formula	symmetry	system	functional	remark	result
monoclinic ordered Cs1.5Rb0.5TlBr3	C2/m, monoclinic	-	r2SCAN+rVV10	-	average Cs Bader charge 0.83 e; average Rb Bader charge 0.84 e; average Tl Bader charge 0.68 e; average Br Bader charge -0.78 e
LaZnSn2	P4/nmm	-	r²SCAN	-	ε_1 at 633 nm 3.5; ε_2 at 633 nm 21
K2MnUTe4	P2/m	-	r2SCAN+rVV10	-	N(E_F) with SOC 0.29 per eV per atom
monoclinic BiSrO3	C2/c, monoclinic	-	r2SCAN+SOC	The undoped crystal's own electrons and holes change the coefficient by 10 μV/K or more up to 10¹⁸ per cm³ at 600 K and up to 10¹⁹ at 900 K, and the second set's often at heavier doping and lower temperature too. Those values, of which some even have their sign reversed, hang on the gap, and on giving electrons and holes the same relaxation time. r2SCAN usually makes a gap too narrow. HSE06 gives these bands a gap of 1.29 eV	S_undoped(600 K) -317 uV/K; S_undoped(900 K) -235 uV/K
delafossite InCuO2	R-3m, rhombohedral	-0.75% uniaxial strain parallel to [11-20]	GGA-PBEsol	-	strain-induced change in total energy 0.316 meV/atom; uniaxial stress (+ tensile, − compressive) -0.992 GPa
hexagonal TaGaTe2	P-6m2, hexagonal	-	r²SCAN	-	volume per atom 28 Å³ per atom
monoclinic Ti2Se3	C2/m, monoclinic	-	r²SCAN	-	first-neighbor distance r(Ti–Se) 2.52 angstrom
cubic Pb13Rh4Sr3(100) surface	Pm-3n, cubic	-	r²SCAN	-	work function φ 3.4 eV
monoclinic ordered LuTa0.5Nb0.5Se4	C2, monoclinic	-	r²SCAN	-	volume per atom 24 Å³ per atom
CrPd14Al	P4/mmm	-	r²SCAN	-	volume per atom 15 Å³ per atom
alpha-quartz GeO2	P3_121, trigonal	-	r2SCAN shifted to the HSE06 gap	-	direct-transition absorption onset at α = 1 × 10⁴ cm⁻¹ 5.81 eV; theoretical onset–gap separation (E_onset − E_gap) 0.34 eV; direct-transition absorption onset at α = 10 × 10⁴ cm⁻¹ 6.16 eV; direct absorption coefficient at 589 nm 0.00 per μm; ideal PCE at 0.5 μm absorber thickness (direct transitions only) 0.0 %
tetragonal Pd12ZrY3	P4/mmm, tetragonal	-	r²SCAN	-	imaginary part of the dielectric constant due to interband transitions at 3 eV 22; imaginary part of the dielectric constant due to interband transitions at 5 eV 10